Computed values

* ScGeTaO6 in P42nm, at 600 K: r2SCAN meta-GGA a-axis phonon thermal conductivity κ_ph 5.4 W/m·K, κ_lat (b axis) 5.4 W/m·K, phonon thermal conductivity parallel to c 4.6 W/m·K
* Sr6YAl(BO3)6 in R-3, at 600 K: r2SCAN meta-GGA a-axis phonon thermal conductivity κ_ph 1.4 W/m·K, κ_lat (b axis) 1.4 W/m·K, phonon thermal conductivity parallel to c 1.6 W/m·K
* LaCaAsSe in R3m, at 300 K: r²SCAN+rVV10 lattice thermal conductivity κ_L 6.8 W/m·K, isotope-pure lattice thermal conductivity (LTC) 7.0 W/m·K, phonon thermal conductivity for a grain size of 100 nm 4.6 W/m·K, phonon thermal diffusivity D_ph 4.8 mm²/s, volumetric specific heat at constant volume 1.42 MJ/(m³ K), heat-capacity-weighted anharmonic phonon linewidth as a percentage of frequency 0.73
* beta-chromic phosphate in Cmcm, at 600 K: r²SCAN+U lattice thermal conductivity κ_L 15 W/m·K, isotope-pure lattice thermal conductivity (LTC) 15 W/m·K, phonon thermal conductivity for a grain size of 100 nm 10 W/m·K, phonon thermal diffusivity D_ph 4.3 mm²/s, volumetric specific heat at constant volume 3.44 MJ/(m³ K), heat-capacity-weighted anharmonic phonon linewidth as a percentage of frequency 1.6
* CrAlCa2O5 in Ima2, at 300 K: r²SCAN+U lattice thermal conductivity κ_L 5.0 W/m·K, isotope-pure lattice thermal conductivity (LTC) 5.0 W/m·K, phonon thermal conductivity for a grain size of 100 nm 3.9 W/m·K, phonon thermal diffusivity D_ph 1.9 mm²/s, volumetric specific heat at constant volume 2.63 MJ/(m³ K), heat-capacity-weighted anharmonic phonon linewidth as a percentage of frequency 2.0
* ZnGeF6 (zinc fluorogermanate) in P-31c, at 300 K: r2SCAN meta-GGA a-axis phonon thermal conductivity κ_ph 4.3 W/m·K, κ_lat (b axis) 4.3 W/m·K, phonon thermal conductivity parallel to c 5.9 W/m·K
* parawollastonite (CaSiO3) in P21/c, at 600 K: r2SCAN meta-GGA a-axis phonon thermal conductivity κ_ph 2.3 W/m·K, κ_lat (b axis) 3.6 W/m·K, phonon thermal conductivity parallel to c 2.1 W/m·K
* RuEuSr2O6 in P21/c, at 600 K: r2SCAN meta-GGA lattice thermal conductivity κ_L 1.7 W/m·K, isotope-pure lattice thermal conductivity (LTC) 1.7 W/m·K, phonon thermal conductivity for a grain size of 100 nm 1.5 W/m·K, phonon thermal diffusivity D_ph 0.62 mm²/s, volumetric specific heat at constant volume 2.81 MJ/(m³ K), heat-capacity-weighted anharmonic phonon linewidth as a percentage of frequency 6.2
* RhAs2 in P21/c, at 600 K: r2SCAN meta-GGA a-axis phonon thermal conductivity κ_ph 13 W/m·K, κ_lat (b axis) 14 W/m·K, phonon thermal conductivity parallel to c 14 W/m·K
* inverse spinel nickel thioindate in Imma, at 300 K: r2SCAN meta-GGA a-axis phonon thermal conductivity κ_ph 6.9 W/m·K, κ_lat (b axis) 7.4 W/m·K, phonon thermal conductivity parallel to c 7.5 W/m·K
* YF3 (yttrium trifluoride) in P-3c1, at 300 K: r2SCAN meta-GGA a-axis phonon thermal conductivity κ_ph 2.0 W/m·K, κ_lat (b axis) 2.0 W/m·K, phonon thermal conductivity parallel to c 2.1 W/m·K
* 4H-gallium(II) selenide, at 600 K: r²SCAN+rVV10 a-axis phonon thermal conductivity κ_ph 11 W/m·K, κ_lat (b axis) 11 W/m·K, phonon thermal conductivity parallel to c 0.64 W/m·K
* KBiW2O8 (potassium bismuth double tungstate) in C2/c, at 300 K: r2SCAN meta-GGA lattice thermal conductivity κ_L 1.5 W/m·K, isotope-pure lattice thermal conductivity (LTC) 1.5 W/m·K, phonon thermal conductivity for a grain size of 100 nm 1.4 W/m·K, phonon thermal diffusivity D_ph 0.63 mm²/s, volumetric specific heat at constant volume 2.32 MJ/(m³ K), heat-capacity-weighted anharmonic phonon linewidth as a percentage of frequency 3.3
* PdCaSeO6 in P312, at 600 K: r2SCAN meta-GGA lattice thermal conductivity κ_L 7.2 W/m·K, isotope-pure lattice thermal conductivity (LTC) 7.3 W/m·K, phonon thermal conductivity for a grain size of 100 nm 5.5 W/m·K, phonon thermal diffusivity D_ph 2.3 mm²/s, volumetric specific heat at constant volume 3.12 MJ/(m³ K), heat-capacity-weighted anharmonic phonon linewidth as a percentage of frequency 1.5
* pyrochlore thulium stannate, at 300 K: r2SCAN meta-GGA lattice thermal conductivity κ_L 2.6 W/m·K, isotope-pure lattice thermal conductivity (LTC) 2.6 W/m·K, phonon thermal conductivity for a grain size of 100 nm 2.0 W/m·K, phonon thermal diffusivity D_ph 1.0 mm²/s, volumetric specific heat at constant volume 2.59 MJ/(m³ K), heat-capacity-weighted anharmonic phonon linewidth as a percentage of frequency 5.1
* Sr6TeSe5 in C2/m, at 600 K: r²SCAN+rVV10 lattice thermal conductivity κ_L 3.5 W/m·K, isotope-pure lattice thermal conductivity (LTC) 3.5 W/m·K, phonon thermal conductivity for a grain size of 100 nm 2.7 W/m·K, phonon thermal diffusivity D_ph 2.6 mm²/s, volumetric specific heat at constant volume 1.31 MJ/(m³ K), heat-capacity-weighted anharmonic phonon linewidth as a percentage of frequency 2.1